Calculated properties

According to DFT-r2SCAN, the lanthanum iridium silicide LaIr$_2$Si (space group Cmcm, orthorhombic) has an elastic modulus c$_{11}$ of 248 GPa, an elastic modulus c$_{12}$ of 118 GPa, an elastic modulus c$_{13}$ of 113 GPa, an elastic modulus c$_{22}$ of 269 GPa, an elastic modulus c$_{23}$ of 144 GPa and an elastic modulus c$_{33}$ of 270 GPa.
At the r2SCAN+rVV10 level, Ba2P7I (space group P21/m) shows an elastic modulus c$_{44}$ of 16.1 GPa, an elastic modulus c$_{55}$ of 25.5 GPa, an elastic modulus c$_{66}$ of 15.5 GPa, an elastic modulus c$_{15}$ of -1.8 GPa, an elastic modulus c$_{25}$ of -4.6 GPa and an elastic modulus c$_{35}$ of -0.5 GPa.
According to DFT-r2SCAN, the calcium gold phosphide Ca$_2$AuP (space group P2$_1$/m, monoclinic) has an elastic modulus c$_{46}$ of -3.3 GPa.
At the r2SCAN+rVV10 level, LaSbS$_2$Br$_2$ (space group P2$_1$/c, monoclinic) shows an elastic modulus c$_{44}$ of 13.2 GPa, an elastic modulus c$_{55}$ of 13.3 GPa, an elastic modulus c$_{66}$ of 23.3 GPa, an elastic modulus c$_{15}$ of -0.9 GPa, an elastic modulus c$_{25}$ of 0.4 GPa and an elastic modulus c$_{35}$ of -0.3 GPa.
At the DFT-r2SCAN level, FeRuP4 (space group P2/m) shows an elastic modulus c$_{44}$ of 107 GPa, an elastic modulus c$_{55}$ of 191 GPa, an elastic modulus c$_{66}$ of 202 GPa, an elastic modulus c$_{15}$ of -11.2 GPa, an elastic modulus c$_{25}$ of -7.7 GPa and an elastic modulus c$_{35}$ of 21.7 GPa.
At the DFT-r2SCAN level, intermetallic PtCu$_2$Ag (space group Cmmm, orthorhombic) shows an elastic modulus c$_{44}$ of 95.1 GPa, an elastic modulus c$_{55}$ of 61.2 GPa and an elastic modulus c$_{66}$ of 97.2 GPa.
According to DFT-r2SCAN, LiGeBO$_4$ (space group I$\bar{4}$, tetragonal) has an elastic modulus c$_{16}$ of -3.0 GPa.
According to r2SCAN+U, CrVMo2O6 (space group #146) has an elastic modulus c$_{15}$ of 0.6 GPa.
At the DFT-r2SCAN level, the calcium zinc tungsten oxide Ca$_2$ZnWO$_6$ (space group C2/m, monoclinic) shows an elastic modulus c$_{11}$ of 249 GPa, an elastic modulus c$_{12}$ of 96.9 GPa, an elastic modulus c$_{13}$ of 118 GPa, an elastic modulus c$_{22}$ of 253 GPa, an elastic modulus c$_{23}$ of 107 GPa and an elastic modulus c$_{33}$ of 271 GPa.
According to DFT-r2SCAN, intermetallic Fe$_2$Pd$_6$Ga (space group Fmmm, orthorhombic) has an elastic modulus c$_{44}$ of 84.7 GPa, an elastic modulus c$_{55}$ of 38.3 GPa and an elastic modulus c$_{66}$ of 85.2 GPa.
According to r2SCAN+rVV10, GeTe$_2$ (space group C2/c, monoclinic) (remark: elastically unstable) has an elastic modulus c$_{46}$ of 7.5 GPa.
According to r2SCAN+rVV10, C$_{23}$H$_{29}$O$_4$P (space group P1, triclinic) has an elastic modulus c$_{45}$ of 1.6 GPa, an elastic modulus c$_{46}$ of -0.2 GPa and an elastic modulus c$_{56}$ of 0.3 GPa.
According to DFT-r2SCAN, LiBeN$_2$H$_5$F$_4$ (space group Pna2$_1$, orthorhombic) has an elastic modulus c$_{11}$ of 67.4 GPa, an elastic modulus c$_{12}$ of 23.2 GPa, an elastic modulus c$_{13}$ of 28.1 GPa, an elastic modulus c$_{22}$ of 45.8 GPa, an elastic modulus c$_{23}$ of 29.7 GPa and an elastic modulus c$_{33}$ of 66.9 GPa.
At the r2SCAN+rVV10 level, intermetallic SrCaCuAl (space group R3m, rhombohedral) shows an elastic modulus c$_{11}$ of 47.3 GPa, an elastic modulus c$_{12}$ of 21.9 GPa, an elastic modulus c$_{13}$ of 17.1 GPa, an elastic modulus c$_{33}$ of 24.4 GPa, an elastic modulus c$_{44}$ of 7.0 GPa and an elastic modulus c$_{14}$ of 4.4 GPa.
According to r2SCAN+rVV10, C$_{12}$H$_8$O$_4$ (space group P$\bar{1}$, triclinic) has an elastic modulus c$_{24}$ of -21.8 GPa, an elastic modulus c$_{25}$ of 10.0 GPa, an elastic modulus c$_{26}$ of -9.0 GPa, an elastic modulus c$_{34}$ of -63.2 GPa, an elastic modulus c$_{35}$ of 31.1 GPa and an elastic modulus c$_{36}$ of -26.3 GPa.
According to r2SCAN+rVV10, the strontium zinc zirconium selenide Sr$_2$ZnZrSe$_5$ (space group Cmc2$_1$, orthorhombic) has an elastic modulus c$_{11}$ of 111 GPa, an elastic modulus c$_{12}$ of 26.9 GPa, an elastic modulus c$_{13}$ of 31.7 GPa, an elastic modulus c$_{22}$ of 73.0 GPa, an elastic modulus c$_{23}$ of 35.1 GPa and an elastic modulus c$_{33}$ of 68.6 GPa.